First-principles data

Formula & Symmetry & System & experiment & Theory & Result \\
\hline
RbI2Br & Cm & - & - & r2SCAN+rVV10 & nearest neighbours (I–Br) 2.80 Å; nearest neighbours (I–I) 2.85 Å; nearest neighbours (Rb–Br) 3.44 Å \\
RbLuO$_2$ & R$\bar{3}$m, No. 166 & - & density = 7.6 g/cm³ & DFT (r2SCAN) & density 7.47 g/cm³; energy above competing phases -98 meV/atom; cohesive energy 5.64 eV/atom \\
Rb$_2$ZnH$_4$ & Pnma, No. 62 & hydrogen vacancy (VH), site 4c at 0.46 0.25 0.59, in equilibrium with the phases into which the crystal would decompose & - & r2SCAN with HSE06 band edges & formation energy with Fermi level in mid gap 0.40 eV \\
BaCuAmS3 & Cmcm & - & - & DFT (r2SCAN) & net magnetic moment 1.00 μB/atom \\